First-principles data

CrMoN$_{2}$ (space group P3m1) | SevenNet-0 (machine-learned potential) | unit cell volume 77.86 Å³ | number of atoms in the cell 8 | volume per atom 9.732 Å³
chalcopyrite-type NaPN$_{2}$ | r2SCAN+rVV10 | unit cell volume 170.4 Å³ | number of formula units Z 4
Ta8Zn (space group I4/mmm) | DFT-r2SCAN | cell volume (Z = 2) 317.7 Å³ | volume per atom 17.65 Å³
BaSrPt2Ni2 (space group Imm2) | vdW-DF2 | unit cell volume 258.6 Å³ | number of formula units Z 2
antimony(III) sulfide (Sb$_{2}$S$_{3}$) (space group C2/m) | r2SCAN+D3(BJ) | unit cell volume 510.5 Å³ | number of atoms in the cell 20
Sc3Hf2ZrP6 (space group C2/m) | vdW-DF3-opt2 | unit cell volume 434.3 Å³ | number of formula units Z 2
Ba$_{6}$GeO$_{8}$ (space group Fm-3m) | DFT-HSE06 | unit-cell volume (Z = 4) 1199 Å³
Zr$_{4}$AgAl$_{3}$ (space group Pmmm) | DFT (LDA) | unit cell volume 146.9 Å³ | number of formula units Z 1
BaZnOTe (space group Cmcm) | r2SCAN+rVV10 | cell volume V (Z = 4) 370.2 Å³ | volume per atom 23.14 Å³
MgHfIrRh (space group F-43m) | HISS | conventional cell volume 251.3 Å³ | number of formula units Z 4 | volume per atom 15.71 Å³
PtTeSe (space group C2/m) | r2SCAN+rVV10 | volume of the unit cell (Z = 4) 274.0 Å³
La$_{2}$CoGaO$_{6}$ (space group P2$_{1}$/m) | r2SCAN+U | cell volume 227.6 Å³ | number of formula units Z 2 | volume per atom 11.38 Å³
vanadium trioxide (V$_{2}$O$_{3}$) (space group Pbca) | r2SCAN+U | unit cell volume 400.0 Å³ | number of atoms in the cell 40
In5N4 (space group R-3m) | r2SCAN+rVV10 | unit-cell volume (hexagonal axes, Z = 6) 922.3 Å³
KMoBr$_{6}$ (space group R-3m) | DFT-PBEsol | conventional cell volume (hexagonal axes, Z = 3) 736.8 Å³
LaAgAs (space group P6$_{3}$/mmc) | DFT-r2SCAN | cell volume V 143.5 Å³ | number of atoms in the cell 6